Calculated properties

With r²SCAN, we obtain for monoclinic ScGa₃N₄ (space group Pm, monoclinic) a unit-cell volume of 97.44 Å³ and a number of formula units Z of 1.
With SG4, we obtain for tetragonal Al₇N₂P₅ (space group I4̄m2, tetragonal) a unit-cell volume (28 atoms) of 469.6 Å³.
With r²SCAN+rVV10, we obtain for triclinic Bi₄O₂(SO₄)S₃ (space group P1̄, triclinic) a unit-cell volume of 500.6 Å³ and a number of atoms in the cell of 28.
With PET-MAD-S 1.6 (machine-learned potential), we obtain for cubic BaSrTiSnO₆ (space group F4̄3m, cubic) a unit-cell volume (Z = 4) of 522.5 Å³.
Calculations on orthorhombic W₃TiC₄ (space group Amm2, orthorhombic) with r²SCAN yield a unit-cell volume (16 atoms) of 167.5 Å³.
With PET-OMat-S (machine-learned potential), we obtain for hexagonal RbBa₂PCl₂ (space group P6̄m2, hexagonal) a unit-cell volume (6 atoms) of 221.0 Å³.
Calculations on trigonal Zn₃SSeTe (space group P3m1, trigonal) with GGA-PBEsol yield a unit-cell volume of 138.7 Å³, a number of formula units Z of 1 and a volume per atom of 23.11 Å³.
Calculations on hexagonal HgZnSSe (space group P6₃mc, hexagonal) with r²SCAN yield a unit-cell volume of 194.9 Å³, a number of formula units Z of 2 and a volume per atom of 24.36 Å³.
With GGA-PBEsol, we obtain for hexagonal V₄ZnAlC₂ (space group P6̄m2, hexagonal) a unit-cell volume (8 atoms) of 93.42 Å³.
With GGA-PBEsol, we obtain for tetragonal Na₂TlPS₄ (space group I4̄2m, tetragonal) a unit-cell volume of 387.2 Å³ and a number of formula units Z of 2.
With SevenNet-0 (machine-learned potential), we obtain for Mo6IrNi (space group Pm-3) a unit-cell volume (Z = 1) of 122.9 Å³.
With MACE-MPA-0 (machine-learned potential), we obtain for tetragonal Pb₄CdS₃Se₂ (space group I4/mmm, tetragonal) a unit-cell volume of 553.3 Å³, a number of atoms in the cell of 20 and a volume per atom of 27.67 Å³.
Calculations on Li2AuZnCd4 (space group R3m) with GGA-PBE yield a unit-cell volume (hexagonal axes) of 443.8 Å³ and a number of formula units Z of 3.
Calculations on tetragonal PdPt₅Bi (space group P4/mmm, tetragonal) with r²SCAN yield a unit-cell volume (Z = 1) of 123.3 Å³.
Calculations on monoclinic K₃BiNp₂Se₆ (space group C2/m, monoclinic) with r²SCAN+rVV10 yield a unit-cell volume (24 atoms) of 726.2 Å³.
Calculations on orthorhombic Sc₃Mn₂IrGe₃ (space group Amm2, orthorhombic) with r²SCAN yield a unit-cell volume (Z = 2) of 306.6 Å³.